Computed values

With r2SCAN with HSE06 band edges, we obtain for Ga on Ca's site in CaGa2O4 (Pna21) (site 4a at 0.18 0.49 0.05, in the growth that favours it most) a formation energy ΔE_f with the Fermi level at the center of the bandgap of 0.21 eV. Calculations on the Cu_Be defect in alpha-BeI2 (host decomposition products as atomic reservoirs) with r2SCAN+rVV10 with HSE06 band edges yield a formation energy ΔE_f with the Fermi level at the center of the bandgap of 1.52 eV. With r2SCAN with HSE06 band edges, we obtain for N on O's site in Cd2(SO4)(OH)2 (C2/c) (site 8f at 0.11 0.42 0.41, in the growth that favours it most) a formation energy ΔE_f with the Fermi level at the center of the bandgap of 3.57 eV. Calculations on the V_La defect in LaBiCu2O2S2 (P4mm) (at the chemical potential limit most favorable to the defect) with r2SCAN with HSE06 band edges (remark: further charges may be stable) yield a formation energy ΔE_f with the Fermi level at the center of the bandgap of 2.03 eV. With r2SCAN with HSE06 band edges, we obtain for the Er_Ba defect in Ruddlesden–Popper Ba3Zr2O7 (crystallographic site 4e at (0, 0, 0.19), synthesis conditions most favoring the defect) a formation energy ΔE_f with the Fermi level at the center of the bandgap of 0.14 eV. With r2SCAN with HSE06 band edges, we obtain for the Cd_Bi defect in Ag3BiCd2O6 (C2/m) (host decomposition products as atomic reservoirs) (remark: further charges may be stable) a formation energy ΔE_f with the Fermi level at the center of the bandgap of 3.61 eV. With r2SCAN with HSE06 band edges, we obtain for the Li_i defect in Bi2(SeO3)3 (P21/c) (at the chemical potential limit most favorable to the defect) (remark: further charges may be stable) a formation energy ΔE_f with the Fermi level at the center of the bandgap of 0.73 eV. With r2SCAN with HSE06 band edges, we obtain for the V_Ba defect in Ba2SrO3 (Immm) (at the chemical potential limit most favorable to the defect) a formation energy ΔE_f with the Fermi level at the center of the bandgap of 0.45 eV. With r2SCAN with HSE06 band edges, we obtain for the Li_Sr defect in SrMgB2O5 (P21/c) (at the chemical potential limit most favorable to the defect) (remark: further charges may be stable) a formation energy ΔE_f with the Fermi level at the center of the bandgap of 0.69 eV. With r2SCAN with HSE06 band edges, we obtain for N on Sb's site in half-Heusler ScNiSb (F-43m) (in the growth that favours it most) a formation energy ΔE_f with the Fermi level at the center of the bandgap of 5.39 eV. Calculations on the Hg_Se defect in HgRh2Se4 (Fd-3m) (at the chemical potential limit most favorable to the defect) with r2SCAN with HSE06 band edges (remark: further charges may be stable) yield a formation energy ΔE_f with the Fermi level at the center of the bandgap of 0.95 eV. With r2SCAN+rVV10 with HSE06 band edges, we obtain for the Cd_Y defect in CsYCdSe3 (Cmcm) (at the chemical potential limit most favorable to the defect) a formation energy ΔE_f with the Fermi level at the center of the bandgap of 0.10 eV. Calculations on the Dy_Ca defect in CaCdSn2Se4 (P2/m) (at the chemical potential limit most favorable to the defect) with r2SCAN+rVV10 with HSE06 band edges yield a formation energy ΔE_f with the Fermi level at the center of the bandgap of -0.18 eV. With r2SCAN+rVV10 with HSE06 band edges, we obtain for the Sb_Bi defect in Ba2MgBiSb (Cmc21) (at the chemical potential limit most favorable to the defect) (remark: Its formation energy is below zero at every Fermi level, so either the crystal takes up this defect in bulk, or a competing phase that would limit it isn't listed) a formation energy ΔE_f with the Fermi level at the center of the bandgap of -0.20 eV. Calculations on the N_O defect in orthorhombic BaSiO3 (4a site (0.18, 0.28, 0.54), most favorable growth conditions for the defect) with r2SCAN with HSE06 band edges yield a formation energy ΔE_f with the Fermi level at the center of the bandgap of 1.54 eV. Calculations on the Al_Si defect in stetindite (CeSiO4) (at the chemical potential limit most favorable to the defect) with r2SCAN with HSE06 band edges yield a formation energy ΔE_f with the Fermi level at the center of the bandgap of 1.55 eV.